Computed values

According to r²SCAN, CaAuSb [P63mc] has a cell volume V (6 atoms) of 150.8 Å³.
At the EAM (force field) level, MoPt3Cu2 [P4/mmm] shows a conventional cell volume of 82.89 Å³ and a number of atoms in the cell of 6.
According to GGA-PBEsol, TiNbGe2 [Amm2] has a conventional cell volume (8 atoms) of 129.5 Å³ and a volume per atom of 16.19 Å³.
According to r²SCAN, TiCoRhIn [F-43m] has a cell volume V (16 atoms) of 238.7 Å³.